Simulation summary

* K$_4$Au$_2$PBi (Amm2, orthorhombic): DFT-HSE06 m$_e$* 0.37 m₀
* ilmenite-type LiNbO$_3$ (R$\bar{3}$, rhombohedral), +0.5% biaxial strain parallel to (0001): DFT-r2SCAN lowest q = 0 optical phonon frequency ν$_{opt}$ (minus sign if imaginary) 172.8 cm⁻¹, ε$_∞$ (isotropic average) 4.149, n$_∞$ (orientational average) 2.037, refractive index difference n$_e$ − n$_o$ -0.391 [experimental value: unstrained LiNbO3 (R3c): electronic permittivity 4.5 (single crystal, at 1060 nm, square of refractive index at 1.06 um), refractive index 2.2 (at 1550 nm), size of the birefringence 0.0898 (single crystal, at 650 nm)]
* SnMoS$_4$ (Pmma, orthorhombic): DFT-PBEsol (remark: doubtful: the cell's symmetry or starting geometry may have kept it from a lower structure) lattice parameter a 10.54 Å, unit-cell edge length b 3.366 Å, length of lattice vector c 6.527 Å, crystal density 4.916 g cm⁻³, mean nearest-neighbour distance 2.424 Å
* ZrNi$_9$Al$_2$ (P4/mmm, tetragonal): DFT-r2SCAN interband part of Im ε(ω) at a photon energy of 0.5 eV 39, interband part of Im ε(ω) at a photon energy of 0.75 eV 47, interband part of Im ε(ω) at a photon energy of 1 eV 44, interband part of Im ε(ω) at a photon energy of 1.25 eV 50, interband part of Im ε(ω) at a photon energy of 1.5 eV 47, interband part of Im ε(ω) at a photon energy of 2 eV 29
* NiP$_2$O$_6$ (C2/c, monoclinic): r2SCAN+U formation energy per atom -2.22 eV atom⁻¹
* LaIrPtGe$_2$ (P4/nmm, tetragonal): DFT-r2SCAN unscreened free-carrier plasma energy ħω_p 3.93 eV, smallest principal Drude plasma energy ħω_p 1.89 eV, lowest plasmon energy ħω_pl 13.92 eV, total solar absorptance of an opaque surface 47 %, T$_{lum}$ (film thickness 10 nm) 29 %, spectral width of the hyperbolic regime 0.00 eV
* TeSeO$_4$ (Pmc2$_1$, orthorhombic): r2SCAN+rVV10 calculated band gap 3.35 eV
* Pd$_2$CuP (Pnma, orthorhombic): DFT-r2SCAN 4d orbital population per Pd atom (occupied states) 9.2, normalized first moment of the occupied Pd 4d projected density of states about E$_F$ -3.61 eV, 3d orbital population per Cu atom (occupied states) 9.7, normalized first moment of the occupied Cu 3d projected density of states about E$_F$ -3.03 eV, 3p orbital population per P atom (occupied states) 3.7, normalized first moment of the occupied P 3p projected density of states about E$_F$ -5.45 eV
* Tl$_2$BaMoBr$_8$ (P2/m, monoclinic): r2SCAN+U+rVV10 formation energy per atom -1.19 eV atom⁻¹
* Mg$_7$Ga (P$\bar{6}$m2, hexagonal): DFT-r2SCAN bare plasma frequency ω$_{pl}$ 5.85 eV, v$_F$,rms 8.88 ×10⁵ m/s, electrical resistivity times electron MFP 13.4 ×10⁻¹⁶ Ω m², plasma frequency along the direction where it is lowest 5.80 eV, maximum plasma frequency 5.95 eV, ρλ product along the best axis 13.1 ×10⁻¹⁶ Ω m²
* zinc blende GeSi (F$\bar{4}$3m, cubic), aluminum at the germanium position, in the growth environment that most promotes this defect: r2SCAN with HSE06 band edges formation energy with the Fermi level at midgap 0.52 eV
* InGa7Sb8 (F-43m), Sb 3d core level, reference: antimony, in space group 166: DFT-r2SCAN core-level-to-VBM binding energy difference 527.78 eV, chemical shift of the core level -0.42 eV, initial-state shift -0.78 eV, screening correction to the initial-state core-level shift 0.36 eV
* MgPd6Au2 (C2/m): DFT-r2SCAN C$_{abs}$/V of a small sphere in water (400–700 nm) 19 μm²/μm³, C$_{abs}$/V of a small sphere in water (700–1350 nm) 4.1 μm²/μm³
* Li3TaO4 (I4/mmm): DFT-r2SCAN VB1–VB2 splitting 0.00 eV
* Ta$_5$Nb$_4$Pt (P4/mmm, tetragonal): DFT-r2SCAN K$_0$ 202 GPa
* C$_{10}$H$_{12}$N$_4$O$_5$ (P$\bar{1}$, triclinic): r2SCAN+rVV10 m$_e$* 6.90 m₀